Within r²SCAN, BaAg2VSeS3 (P1) is found to have a bulk modulus of 37 GPa.
Within r²SCAN, CrAu₂ (C2/m) is found to have a bulk modulus of 133 GPa.
Ni₃Pt₂B₂ (C2/m) was studied in r²SCAN, where its bulk modulus equals 251 GPa.
Within r²SCAN, Rh₂Ga₉ (Pc) is found to have a bulk modulus of 100 GPa.
Within r²SCAN, CaIr₂Ga₂ (I4/mmm) is found to have a bulk modulus of 119 GPa.
Within r²SCAN, Ru₁₆AgSi₁₅ (Fm3̄m) is found to have a bulk modulus of 273 GPa.
CaPdGe₂ (Immm) was studied in r²SCAN, where its bulk modulus equals 86 GPa.
Within r²SCAN, Sc₂MnSi₂ (C2/m) is found to have a bulk modulus of 101 GPa.
Fe₅RhPt₂ (P3m1) was studied in MACE-MPA-0 (machine-learned potential), where its bulk modulus equals 158 GPa.
Within r²SCAN, Zr₃Fe₈Ge (R3m) is found to have a bulk modulus of 147 GPa.
MgBr₂ (magnesium bromide) (P3̄m1) was studied in r2SCAN+rVV10, where its bulk modulus equals 21 GPa.
Pd₈Ge (I4/mmm) was studied in r²SCAN, where its bulk modulus equals 182 GPa.
La4MgTe7 (Cm) was studied in r2SCAN+rVV10, where its bulk modulus equals 45 GPa.
Al₂SeSTe (Cc) was studied in WC, where its bulk modulus equals 26 GPa.
PdNi₂Cd (P4/mmm) was studied in r²SCAN, where its bulk modulus equals 157 GPa.
Within SevenNet-l3i5 (machine-learned potential), Sn₉Si₇ (P3m1) is found to have a bulk modulus of 51 GPa.